First-principles data

| Formula | Functional | Remark | Conduction band offset of GaSb with respect to CuAlTe₂ [eV] |
|---|---|---|---|
| F4̄3m GaSb(110)/I4̄2d CuAlTe₂(110) interface | r²SCAN+rVV10 with dielectric-dependent hybrid r²SCAN band edges | this method missed its lab check | -0.95 |